DFT results

KScO2 [No. 194], temperature: 300, carriers: electrons, doping: 19
functional: r²SCAN
electronic contribution to the dielectric constant as entered in AMSET: 3.6
static dielectric constant ε_s (AMSET input): 15.1
effective polar optical phonon energy: 69 meV
longitudinal elastic constant supplied to AMSET: 198 GPa

spinel Hf3N4, temperature: 300, bands: hse06, carriers: electrons, doping: 19
functional: perturbation theory (r2SCAN)
electronic contribution to the dielectric constant as entered in AMSET: 8.0

Sm2O2S [No. 164], temperature: 300, carriers: holes, doping: 19
functional: perturbation theory (PBEsol)
electronic contribution to the dielectric constant as entered in AMSET: 5.4

LiCu3O2 [R-3m], temperature: 300, bands: hse06, carriers: holes, doping: 19
functional: perturbation theory (r2SCAN)
electronic contribution to the dielectric constant as entered in AMSET: 6.6